Simulation summary

[r2SCAN meta-GGA] Ag3AsS4 (P-43n): highest nuclear quadrupole resonance frequency of sulfur = 16.6 MHz
[r2SCAN meta-GGA] Li-Ba-Cd compound Li2Ba2Cd (Immm, #71): highest nuclear quadrupole resonance frequency of barium = 6.48 MHz, principal EFG component Vzz at the Cd site = -7.66 ×10²¹ V/m²